AgCu$_{2}$Sn (space group Amm2)
functional: AM05
density of states within about 0.2 eV of the Fermi energy: 0.265 states/eV per atom

Au$_{2}$IrZn$_{5}$(100) (space group I4/mmm), 10.0 Å thick film
functional: HSE06
density of states within about 0.2 eV of the Fermi energy: 0.205 states/eV per atom

C$_{5}$Si$_{3}$W$_{2}$ (space group Imm2), -3% strain applied along the [010] axis
functional: mBEEF
density of states within about 0.2 eV of the Fermi energy: 0.361 states/eV per atom

CaIr2SiGe (space group P4/nmm), (100) surface, 8.3 Å film
functional: HSE06
density of states within about 0.2 eV of the Fermi energy: 0.262 states/eV per atom

BiGaSn (space group I4mm), -1% isotropic strain within the (100) plane
functional: rev-vdW-DF2
density of states within about 0.2 eV of the Fermi energy: 0.522 states/eV per atom
mean Fermi velocity ⟨v$_{F}$⟩: 10.54 10⁵ m/s

OV$_{2}$ (space group P$\bar{3}$m1)
functional: PBEsol
density of states within about 0.2 eV of the Fermi energy: 0.692 states/eV per atom
mean Fermi velocity ⟨v$_{F}$⟩: 2.486 10⁵ m/s

VZn$_{3}$ (space group Pm$\bar{3}$m)
functional: HSE06
density of states within about 0.2 eV of the Fermi energy: 0.396 states/eV per atom
mean Fermi velocity ⟨v$_{F}$⟩: 4.594 10⁵ m/s

Pb2TeSe6 (space group P-31m)
functional: LDA
density of states within about 0.2 eV of the Fermi energy: 0.584 states/eV per atom

Zr2AuAl2 (space group P4/mbm)
functional: LDA
density of states within about 0.2 eV of the Fermi energy: 0.373 states/eV per atom

HfGe (space group Cmcm)
functional: WC
density of states within about 0.2 eV of the Fermi energy: 0.341 states/eV per atom

CHf$_{3}$N$_{3}$Zr (space group Pm$\bar{3}$m)
functional: PBEsol
density of states within about 0.2 eV of the Fermi energy: 0.272 states/eV per atom
VRH shear modulus G: 182.9 GPa
E$_{Hill}$: 450.3 GPa
c$_{11}$: 598.0 GPa
c$_{12}$: 119.2 GPa
c$_{44}$: 152.6 GPa

IrMo (space group Cmmm)
functional: r2SCAN
density of states within about 0.2 eV of the Fermi energy: 0.815 states/eV per atom
mean Fermi velocity ⟨v$_{F}$⟩: 3.877 10⁵ m/s